First-principles data

crystal & symmetry & case & method & remark & result \\
\hline
Ag$_{3}$VS$_{2}$Te$_{2}$ & Cmm2, no. 35 & - & DFT (r2SCAN) & - & calculated smallest direct gap 0.829 eV \\
Zr$_{6}$C$_{2}$N & P-31m, no. 162 & - & DFT (PBEsol) & - & minimum optical phonon frequency ω$_{min}$ at the Γ point (imaginary modes negative) 157.5 cm-1 \\
NiAuSb$_{4}$ & P4/mmm, no. 123 & - & DFT (r2SCAN) & - & average DOS within approximately ±0.2 eV of the Fermi level 0.399 states/eV per atom \\
BaAs$_{3}$ (100) surface & C2/m, no. 12 & As-terminated, with 2 As beneath & r2SCAN+rVV10 & - & WF 4.1 eV \\
ZnIn$_{4}$As$_{4}$S & R3m, no. 160 & - & DFT (LDA) & doubtful: it includes the strain energy of another functional's geometry & enthalpy of formation -0.3 eV atom⁻¹ \\
MgO & Fm-3m & S migration by the interstitial mechanism, rock-salt, charge +2 & hybrid DFT (HSE06) & - & migration energy barrier E$_{m}$ parallel to the (1 1 1) plane 0.62 eV \\
MgGa2SnO6 & P-3m1 & - & rVV10 & - & minimum optical phonon frequency ω$_{min}$ at the Γ point (imaginary modes negative) 53.37 cm-1; isotropic average of the lattice thermal conductivity tensor at room temperature 17.87 W/(m K); in-plane (⊥ c) lattice thermal conductivity at room temperature 25.15 W/(m K); average lattice thermal conductivity of the isotopically pure crystal at room temperature 18.44 W/(m K) \\
LuAP (LuAP) & - & - & DFT (r2SCAN) & - & inverse volume compressibility 221 GPa \\
BaHBr & P4/nmm & - & hybrid DFT (HSE06) & - & calculated lowest direct bandgap 4.10 eV; calculated band gap with SOC 4.07 eV \\
Y$_{2}$ScInS$_{6}$ & R3, no. 146 & point defect Vac$_{S}$, 9b (0.04 0.68 0.27), allowed μ$_{i}$ giving the lowest defect E$_{form}$ & r2SCAN with HSE06 band edges & further charges may be stable & midgap formation energy 1.24 eV \\
Mg$_{2}$InSbN$_{4}$ & Pmn2$_{1}$, no. 31 & - & DFT (r2SCAN) & - & n(Sb 5p) per atom summed over filled states 1.4; occupied Sb 5p band centre relative to the VBM -3.53 eV; n(N 2p) per atom summed over filled states 4.5; occupied N 2p band centre relative to the VBM -1.86 eV \\
SrLaVO4 & Cmmm & - & BLYP & doubtful: it includes the strain energy of another functional's geometry & enthalpy of formation -3.1 eV atom⁻¹ \\